Compound  Space group  System  Theory  Sommerfeld constant [mJ/(mol K²)]
Ir3NiAu  P2/m  1 + 1 superlattice  PBEsol+DMFT  19.180